Simulation summary

| crystal | symmetry | functional | remark | result |
|---|---|---|---|---|
| NiCuAl | Cmcm | r²SCAN | - | net moment 0.00 μB/formula unit |
| Pt4Co4Ge | I4/mmm | HSE06 | another spin order may be lower | total spin moment 8.99 μB per formula unit |
| Ta5Si3O | P63/mcm | r²SCAN | - | total spin moment 0.00 μB/formula unit |
| YAgP2S6 | P-31c | HSE06+D3 | - | magnetic moment 0.00 μB/formula unit |
| TiCuAgF8 | P3m1 | LDA | - | net magnetisation 0.19 μB per formula unit |
| MnCr2O4 | I41md | HSEsol | - | M_tot per f.u. 0.00 Bohr magnetons |
| PdSi6 | P-3m1 | r²SCAN | - | total magnetic moment 0.00 μB per formula unit |
| SiTe2 | Ibam | r²SCAN+rVV10 | - | total magnetic moment 0.00 μB/formula unit |
| BiAuSCl2 | Cmcm | r²SCAN+rVV10 | - | total spin moment per formula unit 0.00 μB |
| Ag3Au2In5Se10 | Cm | r²SCAN+rVV10 | - | total magnetic moment 0.00 μB/formula unit |
| PtP2H2 | P21/c | r²SCAN+rVV10 | - | total magnetic moment per formula unit 0.00 μB |
| HfVW | Imma | r²SCAN | - | net magnetic moment 0.00 μB/formula unit |
| Gd(NO3)(OH)2 | P21 | vdW-DF-cx | in its own antiferromagnetic order | magnetic moment 0.00 μB/formula unit |
| CrSeO4 | C2/c | PBEsol | another spin order may be lower | magnetic moment per formula unit 4.00 μB |
| Ba3Ge2N2 | P21/m | r²SCAN+rVV10 | - | magnetic moment 0.00 μB per formula unit |
| In2V2O3S3 | C2 | PBE | another spin order may be lower | net magnetisation 3.88 μB per formula unit |